{"compound": "Nb2CoRu5B2", "space_group": "P4/mbm", "method": "DFT (r2SCAN)", "ΔE_hull [meV per atom]": 0.0, "cohesive energy (E_coh) [eV atom⁻¹]": 6.54, "density of states at the Fermi energy [per eV per atom]": 0.49, "bare Sommerfeld coefficient [mJ/(mol K²)]": 11.5, "ρ_calc [g/cm3]": 10.13}
{"compound": "Co3Mo(0 0 1) surface", "space_group": "Pmmn", "system": "film 8.8 angstroms in thickness", "method": "PBEsol+DMFT", "coefficient of the T-linear term in the electronic heat capacity [mJ/(mol K²)]": 31.608}
{"compound": "La3PtSn", "space_group": "Pnma", "method": "r2SCAN+rVV10, harmonic, at constant volume", "harmonic vibrational heat capacity at 298 K calculated with r2SCAN [J/(mol K)]": 122.5}
{"compound": "GaRh4Si3Y2", "space_group": "P-4m2", "method": "DFT (r2SCAN)", "ΔE_hull [meV per atom]": 42, "cohesive energy (E_coh) [eV atom⁻¹]": 5.77, "density of states at the Fermi energy [per eV per atom]": 0.57, "bare Sommerfeld coefficient [mJ/(mol K²)]": 13.5, "ρ_calc [g/cm3]": 7.41}